With r²SCAN+rVV10, we obtain for trigonal VSeCl (P3̄m1, trigonal) a D_calc of 4.25 g/cm3, a formation energy with respect to competing phases of 82 meV per atom and a cohesive energy (E_coh) of 4.23 eV atom⁻¹.
Calculations on trigonal GdLaO₃ (P3m1, trigonal) with r²SCAN+rVV10 yield a D_calc of 7.55 g/cm3, a formation energy with respect to competing phases of 22 meV per atom and a cohesive energy (E_coh) of 7.15 eV atom⁻¹.
With r²SCAN+rVV10, we obtain for triclinic Ga₂CaBr₅Cl (P1, triclinic) a D_calc of 3.62 g/cm3, a formation energy with respect to competing phases of 25 meV per atom and a cohesive energy (E_coh) of 3.28 eV atom⁻¹.
With r²SCAN, we obtain for orthorhombic SrKCsBr₄ (Imma, orthorhombic) a D_calc of 2.96 g/cm3, a formation energy with respect to competing phases of 56 meV per atom and a cohesive energy (E_coh) of 3.39 eV atom⁻¹.
With r²SCAN+rVV10, we obtain for monoclinic In₂HSe₃I (Cm, monoclinic) a D_calc of 5.28 g/cm3, a formation energy with respect to competing phases of 75 meV per atom and a cohesive energy (E_coh) of 2.91 eV atom⁻¹.
Calculations on CaAcN3 (Cm) with PBEsol yield a D_calc of 6.32 g/cm3 and a DOS at the Fermi level of 0.39 per eV per atom.
With r²SCAN, we obtain for triclinic KAsTe₃ (P1, triclinic) a D_calc of 4.21 g/cm3 and a cohesive energy (E_coh) of 2.50 eV atom⁻¹.
With PBE, we obtain for rhombohedral CuLa₃CaSb₄ (R3m, rhombohedral) a D_calc of 5.89 g/cm3, a formation energy with respect to competing phases of 37 meV per atom, a cohesive energy (E_coh) of 4.25 eV atom⁻¹ and a DOS at the Fermi level of 0.15 per eV per atom.